First-principles data

PET-OMat-S (machine-learned potential) predicts that SrNiSnGe2 (I4mm, tetragonal) has a unit cell volume (Z = 2) of 214.1 Å³.

MACE-MPA-0 (machine-learned potential) gives Sc2ZnGa (Fm-3m, cubic) a unit cell volume (16 atoms) of 301.7 Å³.

r²SCAN+rVV10 gives lithium tetrachlorocuprate (Li2CuCl4) (Imma, orthorhombic) a unit cell volume of 528.6 Å³ and a number of atoms in the cell of 28.

PET-OMat-S (machine-learned potential) gives CaMgLaGa (F-43m, cubic) a unit cell volume of 447.1 Å³ and a number of formula units Z of 4.

HISS predicts that L10 NiPd (P4/mmm, tetragonal) (remark: doubtful: it relaxed to a cell whose proportions differ from the given one's by over 8%) has a unit cell volume (2 atoms) of 27.41 Å³.

MACE-MPA-0 (machine-learned potential) predicts that V3MoAl2N2 (P3m1) has a unit cell volume (8 atoms) of 94.86 Å³.

r2SCAN predicts that nickel arsenide (NiAs) (F-43m, cubic) has a unit cell volume (Z = 4) of 144.1 Å³ and a volume per atom of 18.01 Å³.

SevenNet-0 (machine-learned potential) predicts that Sr2NbTiO6 (I4/m) has a unit cell volume (Z = 2) of 258.1 Å³.